Simulation summary

| crystal | method | remark | result |
|---|---|---|---|
| Al0.375Ga0.625As/Ge on Ge(110) | HSE06 + SOC | - | band offset VBM(Al₀.₃₇₅Ga₀.₆₂₅As) − VBM(Ge) -0.839 eV; calculated band gap of Al₀.₃₇₅Ga₀.₆₂₅As 1.813 eV; calculated band gap of Ge 0.716 eV |
| SrSnO3/La0.5Y0.5Sc0.75Lu0.25O3 on PrScO3(001) | a dielectric-dependent hybrid + SOC | - | band offset VBM(SrSnO₃) − VBM(La₀.₅Y₀.₅Sc₀.₇₅Lu₀.₂₅O₃) -0.898 eV; calculated band gap of SrSnO₃ 4.331 eV; calculated band gap of La₀.₅Y₀.₅Sc₀.₇₅Lu₀.₂₅O₃ 6.153 eV |
| β-(Al₀.₂₅Ga₀.₇₅)₂O₃–β-Al₁.₂₅In₀.₅Ga₀.₂₅O₃ heterointerface, (001) orientation, at the in-plane lattice constant of β-Al₀.₇₅Ga₁.₂₅O₃ | a dielectric-dependent hybrid + SOC | this method failed a lab check: barrier for holes | band offset VBM(β-(Al0.25Ga0.75)2O3) − VBM(β-Al1.25In0.5Ga0.25O3) -0.017 eV |
| Ba₀.₅Pb₀.₅HfO₃–LaInO₃ heterointerface, (001) orientation, at the in-plane lattice constant of Ba₀.₅Pb₀.₅HfO₃ | a dielectric-dependent hybrid + SOC | - | band offset VBM(Ba₀.₅Pb₀.₅HfO₃) − VBM(LaInO₃) 0.314 eV; calculated band gap of Ba₀.₅Pb₀.₅HfO₃ 4.485 eV; calculated band gap of LaInO₃ 4.757 eV |
| β-(Al₀.₁₂₅Ga₀.₈₇₅)₂O₃–β-AlIn₀.₅Ga₀.₅O₃ heterointerface, (−201) orientation, at the in-plane lattice constant of β-Ga₂O₃ | a dielectric-dependent hybrid + SOC | this method failed a lab check: barrier for holes | band offset VBM(β-(Al0.125Ga0.875)2O3) − VBM(β-AlIn0.5Ga0.5O3) -0.251 eV |
| β-(Al0.375Ga0.625)2O3–β-Al0.75In0.25GaO3 heterointerface, (010) orientation, at the in-plane lattice constant of β-(Al0.375Ga0.625)2O3 | a dielectric-dependent hybrid + SOC | this method failed a lab check: barrier for holes | band offset VBM(β-(Al0.375Ga0.625)2O3) − VBM(β-Al0.75In0.25GaO3) -0.035 eV |
| NaTaO₃–LaAlO₃ heterointerface, (001) orientation, at the in-plane lattice constant of Sr₀.₅Pb₀.₅GeO₃ | a dielectric-dependent hybrid + SOC | - | band offset VBM(NaTaO₃) − VBM(LaAlO₃) -0.319 eV; calculated band gap of NaTaO₃ 4.49 eV; calculated band gap of LaAlO₃ 5.58 eV |
| HgCdSe (Hg fraction 0.1875)–InAsSb (Sb fraction 0.25) heterointerface, (110) orientation, at the in-plane lattice constant of GaSb | HSE06 + SOC | - | band offset VBM(Hg₀.₁₈₇₅Cd₀.₈₁₂₅Se) − VBM(InAs₀.₇₅Sb₀.₂₅) -0.913 eV; calculated band gap of Hg₀.₁₈₇₅Cd₀.₈₁₂₅Se 1.038 eV; calculated band gap of InAs₀.₇₅Sb₀.₂₅ 0.081 eV |
| β-Al₀.₇₅In₀.₅Ga₀.₇₅O₃–β-Ga₂O₃ heterointerface, (−201) orientation, at the in-plane lattice constant of β-Al₀.₇₅In₀.₅Ga₀.₇₅O₃ | a dielectric-dependent hybrid + SOC | this method failed a lab check: barrier for holes | band offset VBM(β-Al₀.₇₅In₀.₅Ga₀.₇₅O₃) − VBM(β-Ga₂O₃) 0.195 eV |
| AgNb₀.₇₅Sb₀.₂₅O₃–Ba₀.₅Sr₀.₅TiO₃ heterointerface, (001) orientation, at the in-plane lattice constant of Ba₀.₅Sr₀.₅TiO₃ | a dielectric-dependent hybrid + SOC | - | band offset VBM(AgNb₀.₇₅Sb₀.₂₅O₃) − VBM(Ba₀.₅Sr₀.₅TiO₃) 0.324 eV; calculated band gap of AgNb₀.₇₅Sb₀.₂₅O₃ 2.492 eV; calculated band gap of Ba₀.₅Sr₀.₅TiO₃ 3.286 eV |
| β-Al₀.₅In₀.₂₅Ga₁.₂₅O₃–β-AlIn₀.₅Ga₀.₅O₃ heterointerface, (010) orientation, at the in-plane lattice constant of β-AlIn₀.₅Ga₀.₅O₃ | a dielectric-dependent hybrid + SOC | this method failed a lab check: barrier for holes | band offset VBM(β-Al₀.₅In₀.₂₅Ga₁.₂₅O₃) − VBM(β-AlIn₀.₅Ga₀.₅O₃) 0.174 eV |